HSE06 + SOC predicts that n-type conduction in AgBi3O2(PO4)2 (#1) has a thermoelectric power (TEP) at 300 K with doping of 1e+18 per cubic centimetre of -607 μV/K, a thermoelectric power (TEP) at 300 K with doping of 1e+19 per cubic centimetre of -410 μV/K, a thermoelectric power (TEP) at 300 K with doping of 1e+20 per cubic centimetre of -219 μV/K and a thermoelectric power (TEP) at 300 K with doping of 1e+21 per cubic centimetre of -65 μV/K.
r2SCAN meta-GGA gives RhPt6Al (P4/mmm) a Bader volume averaged over Rh sites of 13.5 Å3, a Bader volume averaged over Pt sites of 16.8 Å3 and a Bader volume averaged over Al sites of 5.0 Å3.
r2SCAN meta-GGA gives Ti2CoNiPt2Al2 (#115) a normalized volume derivative of the magnetic moment, (V/M)(dM/dV) of 0.53 and a modulus of hydrostatic compression of 190 GPa.
r2SCAN meta-GGA predicts that Sr3Al2Si3O12 (#230) has a ΔEf of -3.21 eV/atom.